{"compound": "Br12 La7 Os1", "space_group": "R3̄", "method": "r²SCAN+rVV10", "electron density-of-states effective mass [m0]": 1.2, "conduction-band effective DOS at room temperature [per cm³]": 3.4e+19, "energy separation to the next conduction band of the same spin [eV]": 0.19, "opposite-spin CB edge relative to the overall CB minimum [eV]": 0.17, "effective mass (holes) [m0]": 1.6, "valence-band density-of-states effective mass [m0]": 3.8}
{"compound": "Au1 Y2", "space_group": "Pnma", "method": "DFT-r2SCAN", "stiffness coefficient c44 [GPa]": 35.1, "stiffness coefficient c55 [GPa]": 11.5, "stiffness coefficient c66 [GPa]": 34.4}
{"compound": "epsilon-In₂S₃", "method": "GLLB-SC", "effective mass of electrons [m0]": 0.11}
{"compound": "Ba3 O7 Ti2", "space_group": "Fmm2", "system": "neutral titanium vacancy, Ti-rich chemical potentials", "method": "DFT-r2SCAN", "variation of the total magnetic moment [μ_B]": 0.0}
{"compound": "Li4WO5", "space_group": "P-1", "system": "Nb on W's site", "method": "r²SCAN with HSE06 band edges", "no-phonon line energy for electron trapping by the defect in charge state 0 [eV]": 3.61, "reorganization energy for electron capture by the q = 0 defect [eV]": 1.47, "mean phonon energy ħω for electron capture at q = 0 [meV]": 61, "lower-bound estimate of the Huang–Rhys parameter S for electron trapping in charge state 0": 24.2, "classical CC-diagram barrier to nonradiative electron trapping by a defect of charge 0 [eV]": 0.78, "emission peak energy for radiative electron capture in charge state 0 [eV]": 2.14}
{"compound": "K8SnSb4", "space_group": "Fd-3m", "method": "r²SCAN and r²SCAN+rVV10", "highest polar LO phonon frequency [cm^-1]": 167}
{"compound": "FeCr2Ti3(PO4)6", "space_group": "P1", "method": "r²SCAN+U", "electron density-of-states effective mass [m0]": 13, "conduction-band effective DOS at room temperature [per cm³]": 1.2e+21, "energy separation to the next conduction band of the same spin [eV]": 0.05, "opposite-spin CB edge relative to the overall CB minimum [eV]": 0.01, "valence-band density-of-states effective mass [m0]": 17, "effective density of states in the valence band at room temperature [per cm³]": 1.8e+21}
{"compound": "Co3 Cu3 Sn2", "space_group": "Pmmm", "method": "BEEF-vdW", "electronic DOS in a window of about ±0.4 eV centered on the Fermi energy [states/eV per atom]": 0.937, "degree of spin polarisation around E_F [%]": -42.12, "maximum site-projected spin moment [μ_B]": 0.913}